* SrAlH5 (#57): r²SCAN mean longitudinal polar phonon 96 meV
* MgGa2O4 (R3m): r²SCAN mean longitudinal polar phonon 80 meV
* Cu2Ta4O11 (C2/c): r²SCAN mean longitudinal polar phonon 61 meV
* LaGaO3 (#221): r²SCAN mean longitudinal polar phonon 58 meV
* LaAuOSe (#67): r²SCAN mean longitudinal polar phonon 35 meV
* CdZn2O3 (#9): r²SCAN mean longitudinal polar phonon 62 meV
* ZnAlAsS (#160): r²SCAN mean longitudinal polar phonon 41 meV
* Ag2PbO2 (#15): r²SCAN mean longitudinal polar phonon 38 meV
* BaCa2SbAs (#99): r2SCAN+rVV10 and r2SCAN mean longitudinal polar phonon 17 meV
* Be2SnGeP4 (#82): r²SCAN mean longitudinal polar phonon 44 meV
* beta-LaB5O9: r²SCAN mean longitudinal polar phonon 66 meV
* MgZn3S4 (I-42m): r²SCAN mean longitudinal polar phonon 44 meV
* Ca3BCNCl2 (#62): r²SCAN mean longitudinal polar phonon 48 meV
* Pd3P2S8 (P-3m1): r2SCAN+rVV10 and r2SCAN mean longitudinal polar phonon 45 meV
* AuO (P21/c): r²SCAN mean longitudinal polar phonon 55 meV
* CsNdNb2O7 (#26): r²SCAN mean longitudinal polar phonon 64 meV